Simulation summary

Within r2SCAN+U, NaMnCl3 in R-3 (at 300 K) is found to have a median free path (heat carriers) of 11 nm, a median speed (heat carriers) of 2.0 km/s and a median lifetime (heat carriers) of 4.8 ps.
GaNaK2As2 in Ibam (at 300 K) was studied in r2SCAN+rVV10, where its median free path (heat carriers) equals 19 nm, its median speed (heat carriers) equals 1.9 km/s and its median lifetime (heat carriers) equals 8.6 ps.
Within r2SCAN, VAlLa3S7 in P63 (at 600 K) is found to have a median free path (heat carriers) of 23 nm, a median speed (heat carriers) of 2.4 km/s and a median lifetime (heat carriers) of 6.7 ps.
L12 Rh3Ta in Pm-3m (at 600 K) was studied in r2SCAN, where its median free path (heat carriers) equals 13 nm, its median speed (heat carriers) equals 1.8 km/s and its median lifetime (heat carriers) equals 6.7 ps.